Computed values

| Compound | Symmetry | Functional | θ$_{CW}$ without 4f moments [K] |
|---|---|---|---|
| Sm$_{2}$Co(SO$_{4}$)$_{2}$(TeO$_{3}$)$_{2}$ | No. 2 | r²SCAN+U | -2.8 |